DFT results

barium copper zirconium sulfide Ba2Cu2ZrS5 (C2/m)
functional: r2SCAN
me*[010]: 0.33 mₑ
effective electron mass at 14° to the [10−1] direction: 0.73 mₑ
effective electron mass at 11° to the [101] direction: 3.6 mₑ

Hg2SbF5 (P1)
functional: r²SCAN+rVV10
effective electron mass at 17° to the [110] direction: 0.86 mₑ
effective electron mass at 19° to the [1−10] direction: 1.8 mₑ
me* (11° from c*): 2.0 mₑ

cesium mercury indium chloride CsHg2InCl4 (P1)
functional: r²SCAN+rVV10
effective mass of electrons at an angle of 6° to the crystallographic a axis: 0.82 mₑ
effective electron mass at 19° to the [011] direction: 1.3 mₑ
effective electron mass at 11° to the [01−1] direction: 2.4 mₑ

C14H10O2N2Br2 (P-1)
functional: r²SCAN+rVV10
effective electron mass at 10° to the [01−1] direction: 0.64 mₑ
effective electron mass at 15° to the [011] direction: 6.0 mₑ

Ca3InAs3 (Pnma)
functional: r²SCAN+rVV10
me*[010]: 0.15 mₑ
electron effective mass along the a axis: 0.51 mₑ
electron effective mass along [001]: 2.8 mₑ

K-Li-Tl-Bi compound KLiTlBi (R3m)
functional: r²SCAN+rVV10
in-plane (ab) electron effective mass: 0.25 mₑ
electron effective mass along [001]: 0.32 mₑ

sodium indium vanadium oxide Na3InV2O8 (C2/m)
functional: r2SCAN
me*[010]: 1.8 mₑ
me* at 5° from the (100) plane normal: 4.7 mₑ
me* (5° from [001]): 16 mₑ

CeSbBr6 (C2/m)
functional: r²SCAN+rVV10
conduction-band effective mass along the [10−1] axis: 1.5 mₑ
conduction-band effective mass along the [101] axis: 13 mₑ

Hg2(CN2)Cl2 (P21/c)
functional: r2SCAN
effective mass of electrons at an angle of 3° to the crystallographic a axis: 0.44 mₑ
me*[010]: 0.84 mₑ
me* (3° from c*): 0.86 mₑ

KAuPSe2S (C2/m)
functional: r²SCAN+rVV10
me*[010]: 0.18 mₑ
electron effective mass along [001]: 0.43 mₑ
electron effective mass perpendicular to the bc plane: 1.1 mₑ

barium silver sulfide BaAg4S3 (Cmcm)
functional: r2SCAN
electron effective mass along the a axis: 0.19 mₑ
electron effective mass along [001]: 0.23 mₑ
me*[010]: 0.70 mₑ

TiW(PO4)3 (R3c)
functional: r²SCAN+U
in-plane (ab) electron effective mass: 11 mₑ
electron effective mass along [001]: 5.2 mₑ

lithium silver oxide LiAg3O2 (Ibam)
functional: r2SCAN
me*[010]: 1.1 mₑ
electron effective mass along the a axis: 1.1 mₑ
electron effective mass along [001]: 1.3 mₑ

Rb2PtI4Cl2 (C2/m)
functional: r²SCAN+rVV10
me*[010]: 0.38 mₑ
electron effective mass along [001]: 0.46 mₑ
electron effective mass perpendicular to the bc plane: 1.3 mₑ

NpP2O6F2 (C2/m)
functional: r²SCAN+rVV10
me*[010]: 3.3 mₑ
electron effective mass along the a axis: 6.5 mₑ

rubidium lutetium manganese telluride RbLuMnTe3 (Cmcm)
functional: r²SCAN+rVV10
electron effective mass along the a axis: 1.3 mₑ
electron effective mass along [001]: 1.3 mₑ
me*[010]: 7.3 mₑ

strontium tin selenide SrSnSe2 (P21/m)
functional: r²SCAN+rVV10
electron effective mass along the a axis: 0.15 mₑ
me*[010]: 0.27 mₑ
electron effective mass along [001]: 7.5 mₑ

CuP4S3Br (Cmce)
functional: r²SCAN+rVV10
electron effective mass along [001]: 1.2 mₑ
electron effective mass along the a axis: 1.4 mₑ
me*[010]: 3.5 mₑ

cesium mercury sulfide Cs2Hg3S4 (Ibam)
functional: r²SCAN+rVV10
electron effective mass along [001]: 0.28 mₑ
electron effective mass along the a axis: 0.32 mₑ
me*[010]: 0.41 mₑ

YUO4 (R-3m)
functional: r²SCAN+U
in-plane (ab) electron effective mass: 8.5 mₑ

rubidium potassium osmium oxide Rb2K2OsO4 (C2/m)
functional: r2SCAN
effective mass of electrons at an angle of 7° to the crystallographic a axis: 6.5 mₑ
me*[010]: 7.5 mₑ
me* (7° from c*): 22 mₑ

Tl2BeGeTe4 (I-42m)
functional: r²SCAN+rVV10
in-plane (ab) electron effective mass: 0.43 mₑ
electron effective mass along [001]: 0.99 mₑ

neodymium bismuth oxide NdBiO4 (P2/c)
functional: r2SCAN
effective mass of electrons at an angle of 12° to the crystallographic a axis: 0.36 mₑ
me* (12° from c*): 0.50 mₑ
me*[010]: 0.53 mₑ

zinc iron chloride ZnFe2Cl8 (C2/m)
functional: r²SCAN+U+rVV10
me* (2° from [001]): 5.5 mₑ
me* at 2° from the (100) plane normal: 43 mₑ